CuZrAs2 (P4/nmm) by r2SCAN meta-GGA => conventional cell volume 135.5 Å³, number of atoms in the cell 8
rock salt zinc sulphide by r2SCAN meta-GGA => cell volume V 129.7 Å³, number of formula units Z 4